Calculated properties

half-Heusler HoNiSb(110) grown on cubic Si(110) by r²SCAN+rVV10 -> separation work 2.24 J/m^2, shortest interatomic distance across the interface 2.28 Å, interfacial dipole shift -1.35 eV